Within EAM (force field), TiNi2Al (I4/mmm) is found to have a volume of 13.9 Å³ per atom.
Within EAM (force field), Cu7Ag (P-6m2, #187) is found to have a volume of 12.6 Å³ per atom.
Cu2NiSnS4 (copper nickel tin sulfide) (Fmm2, #42) was studied in PET-OMat-S (machine-learned potential), where its volume equals 19.3 Å³ per atom.
Within r²SCAN+rVV10, NiFeSe2 (P-4m2, #115) is found to have a volume of 19.2 Å³ per atom.